First-principles data

Crystal & Symmetry & Case & Method & Result \\
\hline
La3RuSn2 & Pnma & - & r²SCAN, harmonic & band-edge frequency ratio f$_{upper}$/f$_{lower}$ of the first phononic bandgap calculated with r2SCAN (1 if no gap exists) 1; ZPVE (r²SCAN) 18.0 meV/atom; phonon entropy at 298 K calculated with r2SCAN 278.4 J/(mol K) \\
LiBiBr$_4$ & C2/m & - & r²SCAN+rVV10, harmonic & band-edge frequency ratio f$_{upper}$/f$_{lower}$ of the first phononic bandgap calculated with r2SCAN (1 if no gap exists) 1; ZPVE (r²SCAN) 20.4 meV/atom; phonon entropy at 298 K calculated with r2SCAN 274.2 J/(mol K) \\
orthorhombic CrVO$_4$ & - & element: Cr & harmonic phonons (r²SCAN, with PBEsol+U's Born charges) & band-edge frequency ratio f$_{upper}$/f$_{lower}$ of the first phononic bandgap calculated with r2SCAN (1 if no gap exists) 1.2; ZPVE (r²SCAN) 79.9 meV/atom; phonon entropy at 298 K calculated with r2SCAN 92.4 J/(mol K); lattice specific heat at 298 K in the harmonic approximation (r2SCAN) 105.0 J/(mol K); mean vibration frequency of chromium atoms with the r²SCAN meta-GGA 296 cm-1; mean force constant of Cr (r2SCAN) 316 N/m \\
Y$_6$FeSi$_2$S$_{14}$ & P3 & - & harmonic phonons (r²SCAN, with PBEsol+U's Born charges) & band-edge frequency ratio f$_{upper}$/f$_{lower}$ of the first phononic bandgap calculated with r2SCAN (1 if no gap exists) 1.19; ZPVE (r²SCAN) 42.2 meV/atom; phonon entropy at 298 K calculated with r2SCAN 642 J/(mol K); lattice specific heat at 298 K in the harmonic approximation (r2SCAN) 511 J/(mol K) \\
CaScMg$_7$Sn & P4/mmm & - & r²SCAN, harmonic & band-edge frequency ratio f$_{upper}$/f$_{lower}$ of the first phononic bandgap calculated with r2SCAN (1 if no gap exists) 1; ZPVE (r²SCAN) 29.9 meV/atom; phonon entropy at 298 K calculated with r2SCAN 339 J/(mol K) \\
SrIr$_3$B$_2$ & P6/mmm & - & r²SCAN, harmonic & band-edge frequency ratio f$_{upper}$/f$_{lower}$ of the first phononic bandgap calculated with r2SCAN (1 if no gap exists) 1.61; ZPVE (r²SCAN) 48.6 meV/atom; phonon entropy at 298 K calculated with r2SCAN 163.8 J/(mol K) \\
ordered SiTe$_{0.5}$S$_{1.5}$ & C2 & - & r²SCAN+rVV10, harmonic & band-edge frequency ratio f$_{upper}$/f$_{lower}$ of the first phononic bandgap calculated with r2SCAN (1 if no gap exists) 1.14; ZPVE (r²SCAN) 49.9 meV/atom; phonon entropy at 298 K calculated with r2SCAN 81.0 J/(mol K) \\
Ca$_2$Ge$_7$O$_{16}$ & P$\bar{4}$b2 & - & r²SCAN, harmonic & band-edge frequency ratio f$_{upper}$/f$_{lower}$ of the first phononic bandgap calculated with r2SCAN (1 if no gap exists) 1.12; ZPVE (r²SCAN) 77.8 meV/atom; phonon entropy at 298 K calculated with r2SCAN 420 J/(mol K) \\